1. SnSi₄Ge₂C in Cm: r2SCAN formation energy from the elements 0.3 eV atom⁻¹